Calculated properties

crystal	symmetry	method	σ/τ (undoped, best-conducting axis, 900 K) [×10¹⁸ per Ω m s]	undoped electrical conductivity normalised by relaxation time τ (second principal axis, 900 K) [×10¹⁸ per Ω m s]	smallest principal value of intrinsic σ/τ at 900 K [×10¹⁸ per Ω m s]
SrSnS$_{2}$	P2$_{1}$/c	r2SCAN+SOC	0.00088	0.00034	0.00031